Computed values

Within r2SCAN+U, U2Ta6O19 (No. 63) is found to have an effective mass of electrons along the crystallographic b axis of 2.6 m_e, an electron effective mass along the a axis of 2.8 m_e and an effective electron mass in the c direction of 3.7 m_e.